Formula, Space group, Theory, Remark, Result
monoclinic Cs₂As₂OF₁₀, P2₁/m, r2SCAN, -, first-order pressure coefficient of the electronic gap 29.1 meV/GPa; computed change in band gap per unit volumetric strain -0.37 eV; computed volume deformation potential of the minimum direct band gap -0.35 eV; B 12.7 GPa
triclinic TcCl₂F₅, P1̄, HSE06, -, computed energy gap 1.00 eV
rhombohedral CdGaAsSe, R3m, HSE06, doubtful: it includes the strain energy of another functional's geometry, formation energy from the elements -0.57 eV atom⁻¹
tetragonal TlHBr₂, I4/mcm, r²SCAN+rVV10 shifted to the HSE06 gap, -, photon energy at which the direct absorption coefficient reaches 1 μm⁻¹ 3.61 eV; computed absorption threshold measured from the band-gap energy 0.86 eV; photon energy at which the direct absorption coefficient reaches 10 μm⁻¹ 4.38 eV; direct absorption coefficient at 589 nm 0.00 per μm; ideal solar cell efficiency for a 0.5 μm thick absorber with direct absorption only 0.7 %